Calculated properties

With r2SCAN, we obtain for intermetallic Hf3Cu2Ga (Fd-3m) a magnetic moment of 0.00 μB/formula unit.
With PBE, we obtain for xenotime-type scandium arsenate a magnetic moment of 0.00 μB/formula unit.